At the r2SCAN level, VIr$_3$ (Pm$\bar{3}$m, cubic) shows an unscreened free-electron (Drude) plasma energy of 5.59 eV, a LSPR quality factor −ε′/ε″ (λ = 633 nm) of 0.02, a total solar absorptance of an opaque surface of 31 %, a visible transmittance T$_{vis}$ at a film thickness of 10 nm of 8 % and a ⟨ε$_2$^inter⟩ (800–2500 nm) of 63.

At the r2SCAN+rVV10 level, Ba$_2$InBiO (P2$_1$/m, monoclinic) shows a ratio of bulk modulus to shear modulus of 1.92, a compressional wave velocity of 3.05 km s⁻¹, a speed of sound (transverse waves) of 1.69 km s⁻¹, a mean sound speed of 1.89 km s⁻¹, a Debye temperature T$_D$ of 175 K and a lower limit of lattice thermal conductivity of 0.35 W m⁻¹ K⁻¹.